* ordered Mg₀.₂₅Hg₀.₂₅Zn₀.₅S (I4̄2m), (1 0 2) face, MgHgZn₂S₄-terminated, with MgHgZn₂S₄ beneath: DFT (r2SCAN) specific surface energy 0.48 J/m²
* 3C-SiC (F-43m), (100) surface: r²SCAN+rVV10 (remark: may be polar) specific surface energy 3.79 J/m²; vs experimental value: SiC (hexagonal, P63mc): mean surface energy = 3 J/m²
* PtAu₂ intermetallic (P3̄m1), (101̄1) face, 11.6 Å film: PET-OMat-S (machine-learned potential) specific surface energy 1.20 J/m²
* Pb₆STe₅ (P3̄m1), (101̄0) face, 7.8 Å film: optPBE-vdW (remark: doubtful: it includes the strain energy of another functional's geometry) specific surface energy 0.44 J/m²
* θ-Al2O3 (C2/m), (001) surface, ending in O over Al: DFT (r2SCAN) specific surface energy 1.74 J/m²; vs experimental value: Al2O3 (phase not stated): mean surface energy = 0.905 J/m² (face)
* scandium oxide (Sc₅O₇) (C2/m), (0 0 1) face: DFT (r2SCAN) specific surface energy 1.29 J/m²
* CaMgAl intermetallic (Imma), (0 1 3) face: DFT (r2SCAN) specific surface energy 0.84 J/m²
* ordered TiGe₀.₅Si₀.₅ (P2₁/m), (1 0 0) face, TiSi-terminated, with Ge beneath: DFT (r2SCAN) specific surface energy 1.68 J/m²
* ordered Hf₀.₅Zr₀.₅Cu (P4mm), (1 0 2) face: DFT (r2SCAN) specific surface energy 1.88 J/m²
* Fe₆BC (Pmc2₁), (1 1 0) face: DFT (r2SCAN) specific surface energy 2.28 J/m²
* Al₂Ge₂O₇ (P1̄), (1̄ 1 1) face: DFT (r2SCAN) specific surface energy 1.34 J/m²
* HgCd3Se4 (Pmn21), (120) surface: r²SCAN+rVV10 specific surface energy 0.37 J/m²
* Hf₃Cu₄ intermetallic (I4/mmm), (0 0 1) face: DFT (r2SCAN) specific surface energy 1.98 J/m²
* Ga₁₆AuSr₇Te₁₆Se₁₆ (P2), (1 0 1̄) face: DFT (r2SCAN) specific surface energy 0.22 J/m²
* CuP₂O₆ (C2/c), (1 0 0) face: r²SCAN+U+rVV10 specific surface energy 0.23 J/m²
* Pt₂NiCu₉ intermetallic (P3̄m1), (0001) face, 6.3 Å film: DFT (PBEsol) specific surface energy 1.66 J/m²